DFT results

According to r2SCAN meta-GGA, Ca₃CuAg(100) surface (P2₁/m) has a vacuum work function of 2.96 eV. According to r2SCAN meta-GGA, V₅Ge₃(110) surface (I4/mcm) has a vacuum work function of 4.75 eV. At the r2SCAN meta-GGA level, AlB2-type scandium diboride(10-10) surface (Sc termination above B) shows a vacuum work function of 2.70 eV. As measured, ScB2 (P6/mmm) has a work function of 2.9 eV (Richardson constant 4.6, thermionic emission). According to r2SCAN meta-GGA, CaNi₂Al(0001) surface (P6₃/mmc) (no spin) has a vacuum work function of 2.11 eV. At the r2SCAN meta-GGA level, Sr₂Pb₂EuCu₃O₈(101) surface (P4/mmm) (a half layer of Eu termination above PbO) shows a vacuum work function of 3.62 eV. According to r2SCAN meta-GGA, the (10-1) surface of Fe3Al8 (C2/c) has a vacuum work function of 3.46 eV. According to r2SCAN meta-GGA, the (11-21) surface of YMgAg (P-62m) (ending in half a plane of MgAg over 2 Ag) has a vacuum work function of 3.54 eV. According to DFT (PBEsol), FeCoPt₂(110) surface (Pmmm) (4.3 Å film) has a vacuum work function of 5.28 eV. At the r2SCAN meta-GGA level, Ti₃O₂(10-11) surface (R-3c) (Ti termination above O, Ti and O) shows a vacuum work function of 2.87 eV. At the r2SCAN meta-GGA level, a (010) film of Y6N5F (about 10 Å thick ({110} on the underlying cubic axes)) shows a vacuum work function of 2.94 eV. According to r2SCAN meta-GGA, Fe₂Co₃Si(11-20) surface (P-3m1) has a vacuum work function of 4.87 eV. At the r2SCAN meta-GGA level, YCo₂Al₁₀(110) surface (Cmcm) (a half layer of Al termination above 2 Al) shows a vacuum work function of 4.12 eV.